Calculated properties

r²SCAN run on GeIrF₆ (space group #148) finished: unit-cell volume (hexagonal axes) = 308.3 Å³, number of formula units Z = 3
GGA-PBE run on NaCrZn₃Si (space group #12) finished: unit-cell volume (24 atoms) = 428.6 Å³
HSE06+D3 run on LiInS₂ (space group #115) finished: unit-cell volume (4 atoms) = 85.88 Å³, volume per atom = 21.47 Å³
r²SCAN run on Ni3Ti-type ZrPt₃ finished: unit-cell volume (Z = 4) = 260.5 Å³
r2SCAN+rVV10 run on Ba (space group #229) finished: unit-cell volume = 125.5 Å³, number of atoms in the cell = 2, volume per atom = 62.74 Å³
optB88-vdW run on orthorhombic Sb2Se3 (space group Pnma) finished: unit-cell volume = 569.2 Å³, number of atoms in the cell = 20
r2SCAN0 run on CsBa₂Sr₄Ca₂H₅S₆ (space group #139) finished: unit-cell volume (Z = 2) = 971.2 Å³
MEAM (force field) run on MnFe₂ (space group #164) finished: unit-cell volume (3 atoms) = 35.74 Å³, volume per atom = 11.91 Å³
PET-OMat-S (machine-learned potential) run on Mn₃FeCo₄ (space group #123) finished: unit-cell volume = 93.24 Å³, number of formula units Z = 1
MACE-MPA-0 (machine-learned potential) run on K₄PbO₄ (space group #2) finished: unit-cell volume (18 atoms) = 396.3 Å³, volume per atom = 22.02 Å³
r²SCAN run on YInS₃ (space group #62) finished: unit-cell volume (Z = 4) = 442.4 Å³
r²SCAN run on NbRh₃ (space group #221) finished: unit-cell volume = 57.79 Å³, number of atoms in the cell = 4
GGA-PBEsol run on cubic KGeI₃ finished: unit-cell volume (5 atoms) = 194.1 Å³, volume per atom = 38.81 Å³
r2SCAN+rVV10 run on ScGa₃Se₂Te₄ (space group #160) finished: unit-cell volume (hexagonal axes) = 783.0 Å³, number of formula units Z = 3
r2SCAN-L run on TaNbAsP (space group #25) finished: unit-cell volume = 134.3 Å³, number of formula units Z = 2
GGA-PBE run on Hf2TaC2N (space group P-3m1) finished: unit-cell volume = 71.27 Å³, number of atoms in the cell = 6